Calculated properties

The B interstitial (Bᵢ) in orthorhombic CuPd₃Ca₄ [Pmm2, orthorhombic] was studied in r2SCAN (remark: with the framework broken), where its binding energy for single-B insertion equals -1.04 eV.